Simulation summary

We ran G0W0 from r2SCAN on K₂Mo₂O₇ (potassium molybdenum oxide) in No. 2 and found that its calculated direct–fundamental quasiparticle gap difference (G₀W₀, electron–hole interaction neglected) is 0.00 eV.
We ran DFT-r2SCAN on Mg₂In₃CrS₈ (magnesium indium chromium sulfide) in No. 166 and found that its effective mass of holes in the a–b plane is 1.5 m0 and its hole eff. mass (c direction) is 9.4 m0.
When ClMoO₄Yb in No. 2 is calculated with DFT-r2SCAN, the hole eff. mass (c direction) is 1.0 m0 and the effective mass of holes at 16° to the a-axis is 18 m0.
When BaSrAuN (barium strontium gold nitride) in No. 63 (evaluated at temperature T = 300 K) is calculated with r2SCAN+rVV10, the cubic-to-harmonic force ratio in percent at classical thermal displacements is 19, the percent 4-phonon contribution to τ⁻¹ of heat-carrying phonons is 14 and the Wigner coherence term as a percentage of total κL is 11.
When RuGe in P6/mmm is calculated with DFT-r2SCAN, the V/N is 16.6 Å³/atom.
When Tl2Pt2O7 in Fd-3m (at 300 K) is calculated with DFT-r2SCAN, the cubic-to-harmonic force ratio in percent at classical thermal displacements is 12, the percent 4-phonon contribution to τ⁻¹ of heat-carrying phonons is 7 and the Wigner coherence term as a percentage of total κL is 3.
When the (112̄0) surface plane of Pb₂SSnTe₂ in No. 164 (thickness t = 8.8 Å) is calculated with DFT-r2SCAN, the E_vac − E_VBM is 4.57 eV.
When Y₂CuS₄ (yttrium copper sulfide) in No. 11 is calculated with DFT-r2SCAN, the n(Y 4d) per atom summed over filled states is 1.8, the n(Cu 3d) per atom summed over filled states is 9.6, the copper 3d band centre (filled states only, Fermi level at zero) is -3.06 eV, the n(S 3p) per atom summed over filled states is 4.7 and the sulfur 3p band centre (filled states only, Fermi level at zero) is -3.75 eV.
When Bi6TeO12 in R-3 is calculated with r2SCAN+rVV10, the Bi RMS displacement per axis at 0 K is 0.031 Å, the Te RMS displacement per axis at 0 K is 0.030 Å and the O RMS displacement per axis at 0 K is 0.062 Å.
We ran DFT-HSE06 on FOV in No. 4 and found that its ε∞ is 4.12, its index of refraction is 2.03, its optical birefringence is 0.162, its normal-incidence reflectance below the band gap is 0.115 and its high-frequency polarizability α∞ is 4.01 Å³ per formula unit.
When the Fe-Ga-Sn compound FeGaSn in No. 70 is calculated with DFT-r2SCAN, the largest atomic magnetic moment is 2.52 μ_B, the net magnetization is 0.49 T, the abs((N_↑ − N_↓)/(N_↑ + N_↓)) at EF is 7 % and the energy change from FM to the most stable non-FM ordering is 57 meV per magnetic atom.
We ran DFT-r2SCAN on Cr₄CH₃ in No. 221 and found that its V/N is 7.7 Å³/atom.